DFT results

1. dititanium trisulfide [R3̄c, No. 167]: r²SCAN unit cell volume (hexagonal axes, Z = 6) 535.4 Å³
2. Ca₂C₃ [Pnnm, No. 58]: HSE unit cell volume 172.2 Å³, number of atoms in the cell 10
3. ZrVMnOs [F-43m]: GGA-PBE volume of the unit cell 238.3 Å³, number of atoms in the cell 16
4. Ca₂Ag₂In [P4/mbm, No. 127]: r²SCAN volume of the conventional unit cell (10 atoms) 251.2 Å³, volume per atom 25.12 Å³
5. wurtzite-derived zinc silicon nitride: PET-MAD-S 1.6 (machine-learned potential) volume of the unit cell 164.5 Å³, number of formula units Z 4
6. Fe3GaN [Pm-3m]: MS0 unit cell volume 49.90 Å³, number of atoms in the cell 5
7. CsGaO₂ [Pbca, No. 61]: r²SCAN cell volume V (64 atoms) 1138 Å³
8. K2PtCl6-type Rb₂WCl₆: GGA-PBEsol cell volume V 953.7 Å³, number of atoms in the cell 36
9. CdZn2S3 [Cc]: PET-OMat-S (machine-learned potential) unit-cell volume (24 atoms) 528.2 Å³
10. K₃InSi₂O₇ [P6₃/mmc, No. 194]: r²SCAN cell volume 382.2 Å³, number of atoms in the cell 26, volume per atom 14.70 Å³
11. In3GaS4 [I-42m]: GGA-PBEsol cell volume 371.7 Å³, number of formula units Z 2
12. Zr₂Si₂TeS [P4mm, No. 99]: PET-OMat-S (machine-learned potential) volume of the conventional unit cell (6 atoms) 119.7 Å³
13. Cd₄Be₂STe₅ [P3m1, No. 156]: GGA-PBEsol unit cell volume (12 atoms) 343.6 Å³
14. Mg₂NiO₄ [Cmmm, No. 65]: PET-OMat-S (machine-learned potential) cell volume V (Z = 2) 144.6 Å³
15. CsMg4Sb2As [P4/mmm]: r²SCAN+rVV10 volume of the unit cell 237.8 Å³, number of formula units Z 1, volume per atom 29.73 Å³
16. CaGaBr₃ [R3c, No. 161]: optB86b-vdW cell volume (hexagonal axes) 980.7 Å³, number of formula units Z 6, volume per atom 32.69 Å³